compound  symmetry  case  functional  volume [Å³/atom]
tetragonal Sc5PSe4  I4/m, #87  at 2 GPa  GGA-PBEsol  19.0
Er4YAl15  R-3m  -  r²SCAN  18.8
rhombohedral Hf3Nb2O10  R-3m, #166  -  PET-OMat-S (machine-learned potential)  10.8
orthorhombic GaTeI  Pbca, #61  -  r²SCAN  37.3